[r2SCAN+rVV10] aluminum phosphide (110)/zinc telluride (110) junction: interface separation energy = 0.42 J/m2, shortest nearest-neighbor distance across the interface = 2.33 Å, interface dipole potential step ΔV = 0.11 eV
[r2SCAN+rVV10] tantalum hemicarbide (011̄1)/scandium trialuminide (100) junction: interface separation energy = 3.33 J/m2, shortest nearest-neighbor distance across the interface = 2.08 Å, contact potential difference (CPD) = 0.02 eV
[r2SCAN+rVV10] P63/mmc Ta3AlC2(0001) on Pnma PtSi(100): interface separation energy = 4.30 J/m2, shortest nearest-neighbor distance across the interface = 2.44 Å, contact potential difference (CPD) = -0.0189 eV
[r2SCAN+rVV10] strontium oxide (100)/Ga₂AsP(001) [zincblende (100)] junction: interface separation energy = 0.861 J/m2, shortest nearest-neighbor distance across the interface = 1.84 Å, interface dipole potential step ΔV = -1.83 eV
[r2SCAN+rVV10] aluminum(110)/iridium triphosphide (110) junction, fit 2 (remark: this method failed a lab check: work of separation): interface separation energy = 2.64 J/m2
[r2SCAN+rVV10] cerium(111) on MnP-type platinum silicide (011) (remark: this method failed its lab check): work of interfacial separation per unit area = 3.27 J/m2, work of adhesion (capped at twice the metal surface energy) = 2.87 J/m2, contact angle θ = 0 °
[r2SCAN+rVV10] zirconium monosilicide (001)/silver(111) junction: interface separation energy = 2.16 J/m2, shortest nearest-neighbor distance across the interface = 2.60 Å, contact potential difference (CPD) = -0.909 eV
[r2SCAN+rVV10] Hf₂Te(001)/gold(111) junction: interface separation energy = 1.72 J/m2, shortest nearest-neighbor distance across the interface = 2.83 Å, contact potential difference (CPD) = -1.82 eV
[r2SCAN+rVV10] P42/mnm TiO2(100) on R-3c LaAlO3(11-20): interface separation energy = 2.39 J/m2, shortest nearest-neighbor distance across the interface = 1.85 Å, interface dipole potential step ΔV = 0.791 eV
[r2SCAN+rVV10] trigonal silica(101̄0)/trigonal praseodymium(III) oxide (011̄1) junction: interface separation energy = 2.86 J/m2, shortest nearest-neighbor distance across the interface = 1.58 Å, interface dipole potential step ΔV = 2.30 eV
[r2SCAN+rVV10] rhombohedral alumina(0001)/rhombohedral indium monoselenide (0001) junction: interface separation energy = 0.392 J/m2, shortest nearest-neighbor distance across the interface = 2.81 Å, interface dipole potential step ΔV = 0.309 eV
[r2SCAN+rVV10] P63/mmc Ti3AlC2(0001) on I-43d Cu15Si4(110): interface separation energy = 3.76 J/m2, shortest nearest-neighbor distance across the interface = 2.46 Å, contact potential difference (CPD) = 0.198 eV
[r2SCAN+rVV10] Ibam SiSe2(110) on Fd-3m Ge(100): interface separation energy = 0.304 J/m2, shortest nearest-neighbor distance across the interface = 2.76 Å, interface dipole potential step ΔV = -0.684 eV
[r2SCAN+rVV10] tetragonal lead titanate (100)/barium zirconate (110) junction: interface separation energy = 2.10 J/m2, shortest nearest-neighbor distance across the interface = 1.84 Å, interface dipole potential step ΔV = -0.28 eV
[r2SCAN+rVV10] sodium(111)/potassium antimonide (0001) junction (remark: this method failed a lab check: work of separation): interface separation energy = 0.484 J/m2
[r2SCAN+rVV10] NbRu(101)/antimony trisulfide (100) junction (remark: this method failed a lab check: work of separation): interface separation energy = 3.01 J/m2
[r2SCAN+rVV10] silver(III) oxide (010)/germanium selenide (001) junction: interface separation energy = 3.29 J/m2, shortest nearest-neighbor distance across the interface = 1.74 Å, interface dipole potential step ΔV = 1.58 eV
[r2SCAN+rVV10] R-3m HgIn(01-12) on P41212 TeO2(100) (remark: this method failed a lab check: work of separation): interface separation energy = 0.716 J/m2
[r2SCAN+rVV10] scandium diboride (101̄1)/Hf₂N₂S(0001) junction (remark: this method failed a lab check: work of separation): interface separation energy = 2.02 J/m2
[r2SCAN+rVV10] trigonal lanthanum oxide (0001)/Ba₃P₁₄(011) junction: interface separation energy = 0.363 J/m2, shortest nearest-neighbor distance across the interface = 2.67 Å, interface dipole potential step ΔV = -0.236 eV
[r2SCAN+rVV10] gallium phosphide (111)B/aluminum phosphide (111)A junction, fit 3: interface separation energy = 2.76 J/m2, shortest nearest-neighbor distance across the interface = 2.36 Å, interface dipole potential step ΔV = 0.513 eV
[r2SCAN+rVV10] P21/c HfO2(11-1) on F-43m CdTe(100): interface separation energy = 0.472 J/m2, shortest nearest-neighbor distance across the interface = 2.36 Å, interface dipole potential step ΔV = -0.499 eV
[r2SCAN+rVV10] Ti₂GaN(0001)/zinc metatitanate (0001) junction (remark: this method failed a lab check: work of separation): interface separation energy = 2.77 J/m2
[r2SCAN+rVV10] SrAu₂O₄(112)/hexagonal boron nitride (0001) junction, fit 2: interface separation energy = 0.331 J/m2, shortest nearest-neighbor distance across the interface = 1.58 Å, interface dipole potential step ΔV = 0.410 eV